Calculated properties

Task: estimate the r2SCAN, against HSE06's band edges result for H at an interstitial site in VBiSr2O6 [No. 36].
Answer: donor level below the CBM 1.26 eV, ionisation energy of the defect's deepest level with respect to the closer band edge 1.26 eV, acceptor energy level E_A measured from the top of the valence band 2.93 eV and H⁺ interstitial formation energy at the top of the valence band (chemical potential from H2 gas) -1.18 eV